Within r²SCAN, Y₆Se₂S₃ [R-3m] is found to have a stiffness matrix element C11 of 134 GPa, a stiffness matrix element C12 of 42.6 GPa, a stiffness matrix element C13 of 62.3 GPa, a stiffness matrix element C33 of 125 GPa, a stiffness matrix element C44 of 54.6 GPa and a stiffness matrix element C14 of -25.9 GPa.

MnFe₂ [C2/m] was studied in r²SCAN, where its stiffness matrix element C11 equals 183 GPa, its stiffness matrix element C12 equals 93.5 GPa, its stiffness matrix element C13 equals 68.7 GPa, its stiffness matrix element C22 equals 129 GPa, its stiffness matrix element C23 equals 102 GPa and its stiffness matrix element C33 equals 168 GPa.

ZnZrNb2O8 [P2] was studied in r²SCAN, where its stiffness matrix element C46 equals -10.5 GPa.

Li₄PtGaO₆ [C2] was studied in r²SCAN, where its stiffness matrix element C46 equals -14.4 GPa.

Zn₈Ga₂Al [C2/m] was studied in r²SCAN, where its stiffness matrix element C44 equals 21.7 GPa, its stiffness matrix element C55 equals 49.4 GPa, its stiffness matrix element C66 equals 8.7 GPa, its stiffness matrix element C15 equals 16.5 GPa, its stiffness matrix element C25 equals -2.4 GPa and its stiffness matrix element C35 equals 9.3 GPa.

Ba2Ag3In5 [P-4m2] was studied in r²SCAN, where its stiffness matrix element C11 equals 63.6 GPa, its stiffness matrix element C12 equals 30.8 GPa, its stiffness matrix element C13 equals 41.6 GPa, its stiffness matrix element C33 equals 64.1 GPa and its stiffness matrix element C66 equals 13.7 GPa.

Within r²SCAN, Fe3Pd [Fm-3m] is found to have a stiffness matrix element C11 of 234 GPa, a stiffness matrix element C12 of 151 GPa and a stiffness matrix element C44 of 93.5 GPa.

Ba6PdP2 [C2/m] was studied in r2SCAN+rVV10, where its stiffness matrix element C44 equals 5.8 GPa, its stiffness matrix element C55 equals 9.1 GPa, its stiffness matrix element C66 equals 7.4 GPa, its stiffness matrix element C15 equals 2.4 GPa, its stiffness matrix element C25 equals 2.8 GPa and its stiffness matrix element C35 equals 4.4 GPa.

Within r²SCAN, Pd₈Cu₂Te [C2/m] is found to have a stiffness matrix element C11 of 245 GPa, a stiffness matrix element C12 of 136 GPa, a stiffness matrix element C13 of 117 GPa, a stiffness matrix element C22 of 203 GPa, a stiffness matrix element C23 of 145 GPa and a stiffness matrix element C33 of 238 GPa.

RbKSnSeS₂ [P-1] was studied in r2SCAN+rVV10, where its stiffness matrix element C24 equals 6.2 GPa, its stiffness matrix element C25 equals 0.7 GPa, its stiffness matrix element C26 equals 1.0 GPa, its stiffness matrix element C34 equals -1.1 GPa, its stiffness matrix element C35 equals 1.1 GPa and its stiffness matrix element C36 equals 0.7 GPa.

Within r²SCAN, ThP₄O₁₂ [P-1] is found to have a stiffness matrix element C11 of 92.7 GPa, a stiffness matrix element C12 of 24.7 GPa, a stiffness matrix element C13 of 16.4 GPa, a stiffness matrix element C22 of 104 GPa, a stiffness matrix element C23 of 38.0 GPa and a stiffness matrix element C33 of 102 GPa.

Tb(HCO₂)₃ [R3m] was studied in r²SCAN, where its stiffness matrix element C11 equals 154 GPa, its stiffness matrix element C12 equals 81.4 GPa, its stiffness matrix element C13 equals 57.0 GPa, its stiffness matrix element C33 equals 144 GPa, its stiffness matrix element C44 equals 37.8 GPa and its stiffness matrix element C14 equals -8.5 GPa.

Within r²SCAN, RhSb2 [P21/c] is found to have a stiffness matrix element C11 of 205 GPa, a stiffness matrix element C12 of 61.9 GPa, a stiffness matrix element C13 of 69.3 GPa, a stiffness matrix element C22 of 256 GPa, a stiffness matrix element C23 of 57.1 GPa and a stiffness matrix element C33 of 202 GPa.

Within r²SCAN, Ta3VRu [C2/m] is found to have a stiffness matrix element C11 of 336 GPa, a stiffness matrix element C12 of 160 GPa, a stiffness matrix element C13 of 160 GPa, a stiffness matrix element C22 of 360 GPa, a stiffness matrix element C23 of 162 GPa and a stiffness matrix element C33 of 349 GPa.

Within r²SCAN, RhAuBi₂ [P-3m1] is found to have a stiffness matrix element C11 of 125 GPa, a stiffness matrix element C12 of 82.9 GPa, a stiffness matrix element C13 of 71.4 GPa, a stiffness matrix element C33 of 163 GPa, a stiffness matrix element C44 of 23.2 GPa and a stiffness matrix element C14 of 5.1 GPa.

Sc4Au3In [R-3m] was studied in r²SCAN, where its stiffness matrix element C11 equals 159 GPa, its stiffness matrix element C12 equals 86.9 GPa, its stiffness matrix element C13 equals 66.3 GPa, its stiffness matrix element C33 equals 171 GPa, its stiffness matrix element C44 equals 29.5 GPa and its stiffness matrix element C14 equals -8.8 GPa.

Within r2SCAN+rVV10, BaPtCuBi2 [P21/m] is found to have a stiffness matrix element C44 of 25.0 GPa, a stiffness matrix element C55 of 29.5 GPa, a stiffness matrix element C25 of -8.8 GPa and a stiffness matrix element C35 of 0.9 GPa.

Within r²SCAN, Hf2Mn3Ga [R-3m] is found to have a stiffness matrix element C11 of 215 GPa, a stiffness matrix element C12 of 31.6 GPa, a stiffness matrix element C13 of 44.0 GPa, a stiffness matrix element C33 of 237 GPa, a stiffness matrix element C44 of 78.4 GPa and a stiffness matrix element C14 of 5.7 GPa.

Within r2SCAN+rVV10, Ge₂AsS₂ [C2/m] (remark: elastically unstable) is found to have a stiffness matrix element C44 of -7.8 GPa, a stiffness matrix element C55 of 6.7 GPa, a stiffness matrix element C66 of 10.9 GPa, a stiffness matrix element C15 of 2.8 GPa, a stiffness matrix element C25 of 0.1 GPa and a stiffness matrix element C35 of 2.8 GPa.

Within r²SCAN, CaPd₄AlSn₂ [R-3m] is found to have a stiffness matrix element C11 of 175 GPa, a stiffness matrix element C12 of 102 GPa, a stiffness matrix element C13 of 57.6 GPa, a stiffness matrix element C33 of 58.3 GPa, a stiffness matrix element C44 of 27.7 GPa and a stiffness matrix element C14 of -3.6 GPa.

RbCoF₃ [Pm-3m] was studied in r2SCAN+U, where its stiffness matrix element C11 equals 140 GPa, its stiffness matrix element C12 equals 51.8 GPa and its stiffness matrix element C44 equals 39.7 GPa.

Within r2SCAN+rVV10, Mg₃GaBi₂ [C2/m] is found to have a stiffness matrix element C11 of 65.7 GPa, a stiffness matrix element C12 of 38.9 GPa, a stiffness matrix element C13 of 28.8 GPa, a stiffness matrix element C22 of 62.3 GPa, a stiffness matrix element C23 of 34.8 GPa and a stiffness matrix element C33 of 78.5 GPa.

Within r²SCAN, Y3PtIn3Sn2 [P-62m] is found to have a stiffness matrix element C11 of 96.0 GPa, a stiffness matrix element C12 of 70.7 GPa, a stiffness matrix element C13 of 45.9 GPa, a stiffness matrix element C33 of 133 GPa and a stiffness matrix element C44 of 45.0 GPa.

MnPd₂Au [P4/mmm] was studied in r²SCAN, where its stiffness matrix element C11 equals 207 GPa, its stiffness matrix element C12 equals 115 GPa, its stiffness matrix element C13 equals 140 GPa, its stiffness matrix element C33 equals 209 GPa, its stiffness matrix element C44 equals 88.1 GPa and its stiffness matrix element C66 equals 68.6 GPa.